Calculated properties

formula & space group & functional & result \\
\hline
hexagonal Zr₅Ge₃Si & P6₃/mcm & r²SCAN & ε″ (interband, 3 eV) 15; ε″ (interband, 5 eV) 13 \\
tetragonal CaIr₂Ge₂ & I4/mmm & r²SCAN & ε″ (interband, 0.5 eV) 10; ε″ (interband, 0.75 eV) 13; ε″ (interband, 1 eV) 18; ε″ (interband, 1.25 eV) 15; ε″ (interband, 1.5 eV) 15; ε″ (interband, 2 eV) 14 \\
monoclinic LaGa₂Al & C2/m & r²SCAN & ε″ (interband, 3 eV) 20; ε″ (interband, 5 eV) 8.9 \\
monoclinic Y₄Ni₂GaGe₄ & C2/m & r²SCAN & ε″ (interband, 0.5 eV) 33; ε″ (interband, 0.75 eV) 33; ε″ (interband, 1 eV) 28; ε″ (interband, 1.25 eV) 27; ε″ (interband, 1.5 eV) 24; ε″ (interband, 2 eV) 20 \\
trigonal CuSbTeO₆ & P3̄1c & r2SCAN+U & ε″ (interband, 3 eV) 1.2; ε″ (interband, 5 eV) 1.6 \\
Ca2Zn2Ga & Immm & r²SCAN & ε″ (interband, 3 eV) 7.4; ε″ (interband, 5 eV) 5.1 \\
orthorhombic Y₆PdAg₅ & Cmmm & r²SCAN & ε″ (interband, 3 eV) 5.0; ε″ (interband, 5 eV) 6.4 \\
orthorhombic Sc₄PtGaO & Cmcm & r²SCAN & ε″ (interband, 3 eV) 11; ε″ (interband, 5 eV) 9.4 \\
rhombohedral Ca₄Mg₃ & R3̄ & r²SCAN & ε″ (interband, 3 eV) 4.2; ε″ (interband, 5 eV) 2.6 \\
monoclinic Sr₂Pt₆GaGe & C2/m & r²SCAN & ε″ (interband, 3 eV) 15; ε″ (interband, 5 eV) 4.6 \\
rhombohedral MnTe₂ & R3̄m & r2SCAN+rVV10 & ε″ (interband, 3 eV) 9.1; ε″ (interband, 5 eV) 7.4 \\
tetragonal MgCuGe & P4/nmm & r²SCAN & ε″ (interband, 0.5 eV) 41; ε″ (interband, 0.75 eV) 21; ε″ (interband, 1 eV) 15; ε″ (interband, 1.25 eV) 17; ε″ (interband, 1.5 eV) 13; ε″ (interband, 2 eV) 6.0 \\
monoclinic Ca₂Ni₃Si₂ & C2/m & r²SCAN & ε″ (interband, 3 eV) 9.3; ε″ (interband, 5 eV) 5.2 \\
tetragonal LiYbNb₂O₆F & I4̄m2 & r²SCAN & ε″ (interband, 0.5 eV) 0.63; ε″ (interband, 0.75 eV) 0.62; ε″ (interband, 1 eV) 0.75; ε″ (interband, 1.25 eV) 0.47; ε″ (interband, 1.5 eV) 0.35; ε″ (interband, 2 eV) 0.34 \\
cubic Mn₂FeGe & F4̄3m & r²SCAN & ε″ (interband, 0.5 eV) 70; ε″ (interband, 0.75 eV) 44; ε″ (interband, 1 eV) 30; ε″ (interband, 1.25 eV) 26; ε″ (interband, 1.5 eV) 22; ε″ (interband, 2 eV) 23 \\
AsP & P2/m & r2SCAN+rVV10 & ε″ (interband, 0.5 eV) 6.4; ε″ (interband, 0.75 eV) 4.2; ε″ (interband, 1 eV) 3.2; ε″ (interband, 1.25 eV) 3.3; ε″ (interband, 1.5 eV) 5.1; ε″ (interband, 2 eV) 9.6 \\